DFT results

Task: estimate the r²SCAN+rVV10 result for a-In₀.₉₅Ga₀.₀₅O₁.₅ (remark: a learned potential made the glass).
Answer: specific heat capacity in the harmonic approximation at 100 K 0.168 kJ/(kg K), specific heat capacity in the harmonic approximation at 150 K 0.241 kJ/(kg K), specific heat capacity in the harmonic approximation at 200 K 0.296 kJ/(kg K), specific heat capacity in the harmonic approximation at 250 K 0.336 kJ/(kg K), specific heat capacity in the harmonic approximation at 300 K 0.364 kJ/(kg K) and specific heat capacity in the harmonic approximation at 400 K 0.398 kJ/(kg K)

Q: What does r²SCAN give for Zr₅₀Si₃₁Ti₁₉ metallic glass (remark: a learned potential made the glass)?
A: The specific heat capacity in the harmonic approximation at 100 K is 0.215 kJ/(kg K), the specific heat capacity in the harmonic approximation at 150 K is 0.287 kJ/(kg K), the specific heat capacity in the harmonic approximation at 200 K is 0.325 kJ/(kg K), the specific heat capacity in the harmonic approximation at 250 K is 0.347 kJ/(kg K), the specific heat capacity in the harmonic approximation at 300 K is 0.360 kJ/(kg K) and the specific heat capacity in the harmonic approximation at 400 K is 0.374 kJ/(kg K).

Task: estimate the r²SCAN+rVV10 result for amorphous Ge29Ga28Te26Se17 (remark: a learned potential made the glass).
Answer: specific heat capacity in the harmonic approximation at 500 K 0.281 kJ/(kg K) and specific heat capacity in the harmonic approximation at 600 K 0.283 kJ/(kg K)

Q: What does r²SCAN+rVV10 give for amorphous Ga42Si30W20In8 oxide (remark: a learned potential made the glass; the cells have voids)?
A: The specific heat capacity in the harmonic approximation at 500 K is 0.542 kJ/(kg K) and the specific heat capacity in the harmonic approximation at 600 K is 0.567 kJ/(kg K).